Simulation summary

La3PaRb3S8 [R-3m, rhombohedral]
functional: hybrid DFT (HSE06)
calculated band gap Eg: 1.83 eV

Y0.9In0.1TaO4 [P2/c, monoclinic], random solid solution
functional: hybrid DFT (HSE06)
calculated band gap Eg: 5.63 eV

AcCsO3Pd [C2/m, monoclinic]
functional: hybrid DFT (HSE06)
calculated band gap Eg: 1.89 eV

CdMg6S7 [R3m, rhombohedral]
functional: DD-RSH-CAM
calculated band gap Eg: 4.34 eV